Rh2CaP2 [No. 139] by r²SCAN → percent change in lattice parameter a per 1% change in volume 0.35, percent c-axis strain at 1% volumetric strain 0.30
In2TeS2 [I41md] by r²SCAN+rVV10 → percent change in lattice parameter a per 1% change in volume 0.33, percent c-axis strain at 1% volumetric strain 0.35
Zr2TiNi4Sb4 [I-42m] by r²SCAN → percent change in lattice parameter a per 1% change in volume 0.33, percent c-axis strain at 1% volumetric strain 0.33
CuBiO3 [No. 62] by r²SCAN → percent change in lattice parameter a per 1% change in volume 0.30, Δb/b (%) per 1% ΔV/V 0.16, percent c-axis strain at 1% volumetric strain 0.54
Zn3TeSe2 [Cc] by r²SCAN+rVV10 → percent change in lattice parameter a per 1% change in volume 0.33, Δb/b (%) per 1% ΔV/V 0.34, percent c-axis strain at 1% volumetric strain 0.33
CrH2 (chromium(II) hydride) [No. 139] by r²SCAN → percent change in lattice parameter a per 1% change in volume 0.33, percent c-axis strain at 1% volumetric strain 0.34